Calculated properties

Crystal	Space group	System	Method	Phonon thermal conductivity in the a direction inside one 100 nm grain [W m-1 K-1]	b-axis lattice thermal conductivity of a single 100 nm grain [W m-1 K-1]	Lattice thermal conductivity along the c axis within a single 100 nm grain [W m-1 K-1]
O4 Sr1 Tm2	Pnma, orthorhombic	at 300 K	r²SCAN	2.7	7.3	2.5